| Crystal | Symmetry | Method | Result |
|---|---|---|---|
| Ta5NbS4 | Aem2 | r2SCAN+rVV10 | E_compound − E_competing phases 9 meV per atom; cohesive energy of the solid 6.97 eV/atom |
| Al2Be3Co | Pmna | DFT-r2SCAN | volume 10.3 Å³ per atom |
| Ni4MgLa | F-43m | DFT-r2SCAN | modulus of rigidity 48 GPa; modulus of elasticity 127 GPa |
| Cs2PbTa2O7 | R-3m | DFT-r2SCAN | r2SCAN-calculated ε_inf 2.91 |